crystal & symmetry & system & functional & remark & result \\
\hline
Li2MnGeO4 & Pmn21, No. 31 & temperature: 300, mass of: Li, mass: 23.0 & Boltzmann equation in the hybrid HSE06, with Li's mass set to 23 & without scattering by spins & average lattice thermal conductivity at 300 K from the Boltzmann transport equation (HSE06, mass of one element changed) 8.97 W m-1 K-1; largest eigenvalue of the κ_l tensor at 300 K (Peierls–Boltzmann equation, HSE06, mass of one species rescaled) 11.09 W m-1 K-1; smallest eigenvalue of κ_lat (HSE06, phonon BTE, T = 300 K, one element's mass altered) 6.60 W m-1 K-1; phonon thermal conductivity anisotropy (highest/lowest direction) at 300 K from the Boltzmann equation in HSE06, with mass substitution on one element 1.68; average isotopically pure lattice thermal conductivity at 300 K (BTE, HSE06, atomic mass of one element changed) 9.17 W m-1 K-1; a-axis lattice thermal conductivity at 300 K (BTE, HSE06, atomic mass of one element modified) 11.09 W m-1 K-1 \\
Mg2CdZnO4 & I-42m, No. 121 & temperature: 300, mass of: O, mass: 92.0 & Boltzmann equation in the hybrid HSE06, with O's mass set to 92 & - & average lattice thermal conductivity at 300 K from the Boltzmann transport equation (HSE06, mass of one element changed) 17.42 W m-1 K-1; largest eigenvalue of the κ_l tensor at 300 K (Peierls–Boltzmann equation, HSE06, mass of one species rescaled) 18.66 W m-1 K-1; smallest eigenvalue of κ_lat (HSE06, phonon BTE, T = 300 K, one element's mass altered) 14.95 W m-1 K-1; phonon thermal conductivity anisotropy (highest/lowest direction) at 300 K from the Boltzmann equation in HSE06, with mass substitution on one element 1.25; average isotopically pure lattice thermal conductivity at 300 K (BTE, HSE06, atomic mass of one element changed) 17.83 W m-1 K-1; mean relative phonon linewidth at 300 K (BTE, HSE06, one element's mass changed) 0.72 % \\
ZnGeTeO6 & P42nm, No. 102 & temperature: 300, mass of: Ge, mass: 121.8 & Boltzmann equation in the hybrid HSE06, with Ge's mass set to 121.8 & - & average lattice thermal conductivity at 300 K from the Boltzmann transport equation (HSE06, mass of one element changed) 16.13 W m-1 K-1; largest eigenvalue of the κ_l tensor at 300 K (Peierls–Boltzmann equation, HSE06, mass of one species rescaled) 16.73 W m-1 K-1; smallest eigenvalue of κ_lat (HSE06, phonon BTE, T = 300 K, one element's mass altered) 15.84 W m-1 K-1; phonon thermal conductivity anisotropy (highest/lowest direction) at 300 K from the Boltzmann equation in HSE06, with mass substitution on one element 1.06; average isotopically pure lattice thermal conductivity at 300 K (BTE, HSE06, atomic mass of one element changed) 16.69 W m-1 K-1; mean relative phonon linewidth at 300 K (BTE, HSE06, one element's mass changed) 1.25 % \\